At the r²SCAN+rVV10 level, C10H12O4 in P-1 shows a C 2p electron count per atom (filled states) of 2.7, a DOS-weighted average of E − E_VBM over occupied C 2p states of -5.16 eV, a H 1s electron count per atom (filled states) of 0.7, a DOS-weighted average of E − E_VBM over occupied H 1s states of -5.60 eV, an O 2p electron count per atom (filled states) of 4.4 and a DOS-weighted average of E − E_VBM over occupied O 2p states of -3.92 eV.
According to r²SCAN, orthorhombic CaAgAu₂ in Cmcm, no. 63 has an Ag 4d electron count per atom (filled states) of 9.9, a mean energy of the filled silver 4d states measured from the Fermi level of -4.62 eV, an Au 5d electron count per atom (filled states) of 9.8 and a mean energy of the filled gold 5d states measured from the Fermi level of -4.37 eV.
At the r²SCAN level, triclinic KMo₂SbO₈ in P1̄, no. 2 shows a Sb 5p electron count per atom (filled states) of 1.4, a DOS-weighted average of E − E_VBM over occupied Sb 5p states of -3.79 eV, an O 2p electron count per atom (filled states) of 4.8 and a DOS-weighted average of E − E_VBM over occupied O 2p states of -2.92 eV.
At the r²SCAN level, MgCu5Au6 in Immm shows a Cu 3d electron count per atom (filled states) of 9.8, a mean energy of the filled copper 3d states measured from the Fermi level of -2.55 eV, an Au 5d electron count per atom (filled states) of 9.8 and a mean energy of the filled gold 5d states measured from the Fermi level of -4.90 eV.
At the r²SCAN level, cubic Sr₂Ca₆IrPt in Fm3̄m, no. 225 shows an Ir 5d electron count per atom (filled states) of 8.9, a mean energy of the filled iridium 5d states measured from the Fermi level of -1.85 eV, a Pt 5d electron count per atom (filled states) of 9.6 and a mean energy of the filled platinum 5d states measured from the Fermi level of -2.98 eV.
According to r²SCAN, tetragonal LaPdPO in P4/nmm, no. 129 has a P 3p electron count per atom (filled states) of 3.7, a mean energy of the filled phosphorus 3p states measured from the Fermi level of -3.84 eV, an O 2p electron count per atom (filled states) of 4.7 and a mean energy of the filled oxygen 2p states measured from the Fermi level of -4.01 eV.
According to r²SCAN, Y2Nb4Al3C3 in C2/c has an Y 4d electron count per atom (filled states) of 2.0, a mean energy of the filled yttrium 4d states measured from the Fermi level of -2.58 eV, a Nb 4d electron count per atom (filled states) of 4.1, a mean energy of the filled niobium 4d states measured from the Fermi level of -2.94 eV, an Al 3p electron count per atom (filled states) of 2.3 and a mean energy of the filled aluminum 3p states measured from the Fermi level of -2.81 eV.
According to r²SCAN, monoclinic Rb₃KRh₂O₆ in C2/m, no. 12 has a Rb 4p electron count per atom (filled states) of 6.0, a DOS-weighted average of E − E_VBM over occupied Rb 4p states of -10.96 eV, a K 3p electron count per atom (filled states) of 5.9, a DOS-weighted average of E − E_VBM over occupied K 3p states of -13.10 eV, a Rh 4d electron count per atom (filled states) of 7.0 and a DOS-weighted average of E − E_VBM over occupied Rh 4d states of -3.93 eV.
According to r²SCAN, monoclinic V₄W₂Ga₃C₃ in C2/c, no. 15 has a Ga 4p electron count per atom (filled states) of 2.3, a mean energy of the filled gallium 4p states measured from the Fermi level of -3.83 eV, a C 2p electron count per atom (filled states) of 3.3 and a mean energy of the filled carbon 2p states measured from the Fermi level of -5.42 eV.
At the r²SCAN level, monoclinic Ag₄AuSe₂ in Cc, no. 9 shows an Ag 4d electron count per atom (filled states) of 9.8, a mean energy of the filled silver 4d states measured from the Fermi level of -4.32 eV, an Au 5d electron count per atom (filled states) of 9.7, a mean energy of the filled gold 5d states measured from the Fermi level of -4.11 eV, a Se 4p electron count per atom (filled states) of 4.8 and a mean energy of the filled selenium 4p states measured from the Fermi level of -3.23 eV.
At the r²SCAN+rVV10 level, monoclinic Tl₂CdUS₄ in P2/m, no. 10 shows a U 5f electron count per atom (filled states) of 2.9, a DOS-weighted average of E − E_VBM over occupied U 5f states of -1.07 eV, a S 3p electron count per atom (filled states) of 4.6 and a DOS-weighted average of E − E_VBM over occupied S 3p states of -3.14 eV.
According to r²SCAN, monoclinic Ca₂FeSi₂ in C2/m, no. 12 has a Fe 3d electron count per atom (filled states) of 6.7, a mean energy of the filled iron 3d states measured from the Fermi level of -2.62 eV, a Si 3p electron count per atom (filled states) of 3.7 and a mean energy of the filled silicon 3p states measured from the Fermi level of -2.27 eV.
According to r²SCAN+rVV10, rhombohedral CdAlBiTe in R3m, no. 160 has a Cd 4d electron count per atom (filled states) of 10, a DOS-weighted average of E − E_VBM over occupied Cd 4d states of -8.76 eV, an Al 3p electron count per atom (filled states) of 1.8, a Bi 6s electron count per atom (filled states) of 1.6, a DOS-weighted average of E − E_VBM over occupied Bi 6s states of -10.76 eV and a Bi 6p electron count per atom (filled states) of 3.7.
At the r²SCAN+rVV10 level, C13H8BrN3O in P-1 shows a N 2p electron count per atom (filled states) of 3.6, a DOS-weighted average of E − E_VBM over occupied N 2p states of -4.59 eV, a Br 4p electron count per atom (filled states) of 4.8 and a DOS-weighted average of E − E_VBM over occupied Br 4p states of -3.37 eV.
At the r²SCAN level, monoclinic Y₂Cu₃Zn in Cm, no. 8 shows an Y 4d electron count per atom (filled states) of 2.4, a mean energy of the filled yttrium 4d states measured from the Fermi level of -2.18 eV, a Cu 3d electron count per atom (filled states) of 9.7, a mean energy of the filled copper 3d states measured from the Fermi level of -3.21 eV, a Zn 3d electron count per atom (filled states) of 9.9 and a mean energy of the filled zinc 3d states measured from the Fermi level of -7.38 eV.
According to r²SCAN+rVV10, C6H12PON3 in R3m has a C 2p electron count per atom (filled states) of 2.9, a DOS-weighted average of E − E_VBM over occupied C 2p states of -6.07 eV, a H 1s electron count per atom (filled states) of 0.6, a DOS-weighted average of E − E_VBM over occupied H 1s states of -5.98 eV, a P 3p electron count per atom (filled states) of 1.7 and a DOS-weighted average of E − E_VBM over occupied P 3p states of -5.52 eV.
According to r²SCAN, tetragonal Fe₅GaAl₂ in I4/mmm, no. 139 has a Fe 3d electron count per atom (filled states) of 6.8, a mean energy of the filled iron 3d states measured from the Fermi level of -2.67 eV, a Ga 4s electron count per atom (filled states) of 1.2, a mean energy of the filled gallium 4s states measured from the Fermi level of -7.66 eV, a Ga 4p electron count per atom (filled states) of 2.6 and a mean energy of the filled gallium 4p states measured from the Fermi level of -4.10 eV.
At the r²SCAN+rVV10 level, monoclinic Ca₂LaScSe₄ in P2/m, no. 10 shows a La 5d electron count per atom (filled states) of 2.2, a La 4f electron count per atom (filled states) of 0.2, a mean energy of the filled lanthanum 4f states measured from the Fermi level of -3.07 eV, a Sc 3d electron count per atom (filled states) of 1.8, a mean energy of the filled scandium 3d states measured from the Fermi level of -2.81 eV and a Se 4p electron count per atom (filled states) of 5.0.
According to r²SCAN+rVV10, monoclinic Cs₃Pu₂HfTe₆ in C2/m, no. 12 has a Cs 5p electron count per atom (filled states) of 6.0, a mean energy of the filled cesium 5p states measured from the Fermi level of -10.22 eV, a Pu 6d electron count per atom (filled states) of 1.9, a Pu 5f electron count per atom (filled states) of 5.6, a mean energy of the filled plutonium 5f states measured from the Fermi level of -0.92 eV and a Hf 5d electron count per atom (filled states) of 2.7.
At the r²SCAN level, MgNi3Sn2 in P6/mmm shows a Ni 3d electron count per atom (filled states) of 9.0, a mean energy of the filled nickel 3d states measured from the Fermi level of -1.76 eV, a Sn 5s electron count per atom (filled states) of 1.5, a mean energy of the filled tin 5s states measured from the Fermi level of -8.44 eV, a Sn 5p electron count per atom (filled states) of 3.2 and a mean energy of the filled tin 5p states measured from the Fermi level of -4.09 eV.
According to r²SCAN, Ca3Cu4Ga2 in C2/m has a Cu 3d electron count per atom (filled states) of 9.8, a mean energy of the filled copper 3d states measured from the Fermi level of -3.01 eV, a Ga 4s electron count per atom (filled states) of 1.6, a mean energy of the filled gallium 4s states measured from the Fermi level of -6.08 eV, a Ga 4p electron count per atom (filled states) of 3.0 and a mean energy of the filled gallium 4p states measured from the Fermi level of -2.15 eV.
According to r²SCAN, orthorhombic YbOs₂Al₁₀ in Cmcm, no. 63 has an Al 3p electron count per atom (filled states) of 2.1 and a mean energy of the filled aluminum 3p states measured from the Fermi level of -4.05 eV.
According to r²SCAN, LaYMg2 in Fm-3m has a La 5d electron count per atom (filled states) of 3.1, a mean energy of the filled lanthanum 5d states measured from the Fermi level of -1.14 eV, a La 4f electron count per atom (filled states) of 0.1, a mean energy of the filled lanthanum 4f states measured from the Fermi level of -0.56 eV, an Y 4d electron count per atom (filled states) of 2.2 and a mean energy of the filled yttrium 4d states measured from the Fermi level of -1.02 eV.
According to r²SCAN, monoclinic CrMn₃Ge in Cm, no. 8 has a Cr 3d electron count per atom (filled states) of 5.1, a mean energy of the filled chromium 3d states measured from the Fermi level of -2.45 eV, a Mn 3d electron count per atom (filled states) of 5.6, a mean energy of the filled manganese 3d states measured from the Fermi level of -3.25 eV, a Ge 4s electron count per atom (filled states) of 1.5 and a mean energy of the filled germanium 4s states measured from the Fermi level of -9.56 eV.